DFT results

r2SCAN predicts that Y3Rh8Bi (R3m) (remark: metallic, and in good metals electrons carry most of the heat) has a bulk-to-shear modulus ratio of 3.00, a compressional wave velocity of 4.80 km s⁻¹, a sound velocity v_T (shear mode) of 2.30 km s⁻¹, an average sound velocity of 2.59 km s⁻¹, a Θ_D of 297 K and a minimum lattice thermal conductivity κ_min of 0.77 W/(m K).
r2SCAN+U gives Ce2NCl3 (Ibam) a bulk elastic modulus of 48 GPa.
PBEsol gives the (100) facet of orthorhombic Ba2HgAsBi (Cmc21, orthorhombic) (9.6 Å thin film) a surface IP of 3.31 eV.
LDA gives tetragonal CoPd2PtNi4 (P4/mmm, tetragonal) a theoretical band gap E_g of 0.00 eV.
r2SCAN predicts that orthorhombic LaRh (Pnma, orthorhombic) has a V/N of 23.6 A^3/atom.
r2SCAN with HSE06 band edges gives substitutional F on the Se site (FSe) in rhombohedral ordered Cd0.2Zn0.8Se (R3m, rhombohedral) (Wyckoff site 3a, (x, y, z) = (0, 0, 0.64), atomic chemical potentials minimizing the defect formation energy) (remark: further charges may be stable) a formation energy (charge +1, Fermi level at VBM) of -0.48 eV and a formation energy (charge -1, Fermi level at VBM) of 1.79 eV.
r2SCAN+rVV10 gives Cs4SnBr6 (R-3c) a density of states effective mass for electrons of 1.3 m0, an electron effective density of states (Nc) at 300 K of 3.6e+19 per cm³, an energy difference between the first and second conduction bands of 0.17 eV, a hole eff. mass of 6.3 m0, a DOS effective mass m*_DOS (holes) of 7.7 m0 and a N_v at 300 K of 5.4e+20 per cm³.
HSE06 gives tetragonal MgAl2Se4 (I-42m, tetragonal) a theoretical band gap E_g of 3.08 eV.